{"compound": "ScGa₃/3C-SiC(110) interface", "method": "r2SCAN with HSE06 band edges", "remark": "this method failed its lab check", "electron injection barrier [eV]": 0.64, "hole injection barrier [eV]": 1.59}
{"compound": "amorphous Hf0.7La0.3O1.35N0.34 on GaN", "method": "r2SCAN with hybrid band edges", "remark": "a learned potential made the glass; this method failed a lab check: barrier for electrons", "conduction band offset Ec(insulator) − Ec(semiconductor) [eV]": 1.268}
{"compound": "P63/mmc Ti(0001) on Pmn21 Ag3PSe4(010)", "method": "r2SCAN+rVV10 with HSE06 band edges", "remark": "this method failed a lab check: a barrier's change between two metals on one substrate", "electron injection barrier [eV]": 0.90, "hole injection barrier [eV]": 0.43}
{"compound": "Hf on InP(001)", "method": "r2SCAN with HSE06 band edges", "remark": "this method failed a lab check: a barrier's change between two contacts on one III–V crystal; this method failed a lab check: a barrier's change between two nitrides or other such compounds on Si or Ge", "electron injection barrier [eV]": 0.29, "hole injection barrier [eV]": 1.04}